Within r2SCAN, Ba2CaCu2MoO8 (P4/mmm) is found to have a convex hull distance ΔE_hull of 78 meV/atom, a crystal binding energy relative to isolated atoms of 5.27 eV per atom, a density of states at the Fermi level of 0.10 per eV per atom, an unrenormalised electronic heat capacity coefficient of 3.2 mJ/(mol K²) and a mass per unit volume of 6.04 g/cm3.
Within r2SCAN, Ti3Co4Sn (P4/mmm) is found to have a convex hull distance ΔE_hull of 16 meV/atom, a crystal binding energy relative to isolated atoms of 4.91 eV per atom, a density of states at the Fermi level of 0.39 per eV per atom, an unrenormalised electronic heat capacity coefficient of 7.44 mJ/(mol K²), a mass per unit volume of 7.55 g/cm3 and an E_form (SOC) of -0.379 eV per atom.
Sr2Cu5Al5 (Amm2) was studied in r2SCAN, where its convex hull distance ΔE_hull equals 40 meV/atom, its crystal binding energy relative to isolated atoms equals 3.70 eV per atom, its density of states at the Fermi level equals 0.33 per eV per atom, its unrenormalised electronic heat capacity coefficient equals 9.5 mJ/(mol K²) and its mass per unit volume equals 4.76 g/cm3.
Within r2SCAN, Pt7AlSi2 (I4/mmm) is found to have a convex hull distance ΔE_hull of 10 meV/atom, a crystal binding energy relative to isolated atoms of 6.02 eV per atom, a density of states at the Fermi level of 0.34 per eV per atom, an unrenormalised electronic heat capacity coefficient of 8.1 mJ/(mol K²), a mass per unit volume of 15.86 g/cm3 and an E_form (SOC) of -0.716 eV per atom.
Within r2SCAN, TiAu6In (C2/m) is found to have a convex hull distance ΔE_hull of 29 meV/atom, a crystal binding energy relative to isolated atoms of 3.68 eV per atom, a density of states at the Fermi level of 0.27 per eV per atom, an unrenormalised electronic heat capacity coefficient of 5.20 mJ/(mol K²), a mass per unit volume of 15.82 g/cm3 and an E_form (SOC) of -0.248 eV per atom.
InAl5N6 (R3) was studied in PBEsol, where its lowest zone-center optical phonon frequency (negative if imaginary) equals 154.0 cm-1, its average linear CTE at 300 K equals 3.184 ppm/K, its mean Gruneisen parameter ⟨γ⟩ (300 K) equals 0.754, its constant-pressure heat capacity (Cp) at 300 K equals 193.9 J/(mol K) and its entropy at 298.15 K equals 148.2 J/(mol K).
Within PET-MAD, harmonic, at constant volume, on a structure that the potential relaxed and DFT didn't, CoSnNbO6 (P321) is found to have a MLIP harmonic CV(298 K) of 164.7 J/(mol K).
Within r2SCAN, ZrNiGe (Pnma) is found to have a phonon contribution to the entropy (T = 50 K) of 5.7 J/(mol K), a phonon contribution to the entropy (T = 100 K) of 25.5 J/(mol K), a phonon contribution to the entropy (T = 200 K) of 63.9 J/(mol K), a phonon contribution to the entropy (T = 298 K) of 90.6 J/(mol K), a phonon contribution to the entropy (T = 600 K) of 141.0 J/(mol K) and a phonon contribution to the entropy (T = 1000 K) of 178.8 J/(mol K).
Ba2HfO4 (I4/mmm) was studied in r²SCAN, harmonic, where its r2SCAN ratio of the top to the bottom of the first phonon gap (1 if gapless) equals 1, its vibrational zero-point energy at the r²SCAN level equals 46.9 meV/atom and its vib. entropy (298 K, r2SCAN) equals 196.7 J/(mol K).
Ta2WMoN4 (Pmm2) was studied in PBEsol+DMFT, where its Sommerfeld coefficient equals 8.504 mJ/(mol K²).
Within r2SCAN, AuZn3 with Ag on 2 of 8 Au sites and In on 7 of 24 Zn sites (remark: it fails the test of stability) is found to have a volume change on formation from the elements of -0.476 %, a formation enthalpy of -0.0748 eV/atom and an energy with respect to the most stable combination of other phases of 0.089 eV/atom.
the VNiSi(010) surface (Pnma) (3.5 Å thick film) was studied in PBEsol+DMFT, where its Sommerfeld coefficient equals 19.881 mJ/(mol K²).